At the HSE06 + SOC level, NaZnP [P4/nmm, #129] shows an intrinsic Seebeck coefficient at 900 K of -212 μV/K.
According to r2SCAN + SOC, FeB-type hafnium monosilicide [Pnma, #62] (remark: The undoped crystal's own electrons and holes change the coefficient by 10 μV/K or more up to 10²¹ per cm³ at 300 K, up to 10²¹ at 600 K and up to 10²¹ at 900 K, and the second set's often at heavier doping and lower temperature too. Those values, of which some even have their sign reversed, hang on the overlap, and on giving electrons and holes the same relaxation time. HSE06 gives these bands no gap) has an intrinsic Seebeck coefficient at 300 K of -19 μV/K, an intrinsic Seebeck coefficient at 600 K of -27 μV/K and an intrinsic Seebeck coefficient at 900 K of -30 μV/K.